DFT results

DFT-HSE06 run on zinc orthotitanate [P4322, No. 95], Ti monovacancy (V_{Ti}) (remark: further charges may be stable) finished: charge-state transition level (3+/+) referenced to the VBM = 0.81 eV, charge-state transition level (3+/+) under the CBM = 3.35 eV, charge-state transition level (+/0) referenced to the VBM = 0.89 eV, charge-state transition level (+/0) under the CBM = 3.27 eV, charge-state transition level (0/-) referenced to the VBM = 1.39 eV, charge-state transition level (0/-) under the CBM = 2.77 eV
r2SCAN with HSE06 band edges run on Cu2Ga2SeS3 [C2], Dy on Cu's site (remark: further charges may be stable; 4f levels left out) finished: charge-state transition level (2+/0) referenced to the VBM = 1.34 eV, charge-state transition level (2+/0) under the CBM = 0.60 eV
r2SCAN with HSE06 band edges run on Hf3O3N2 [Cm, No. 8], N-site S (S_{N}), site 2a at 0.82 0 0.06 finished: charge-state transition level (2-/3-) referenced to the VBM = 4.54 eV
DD-RSH-CAM run on HgZn2Te3 [Cc, No. 9], H at an interstitial site (H_{i}) finished: charge-state transition level (+/-) referenced to the VBM = 1.27 eV, charge-state transition level (+/-) under the CBM = 0.51 eV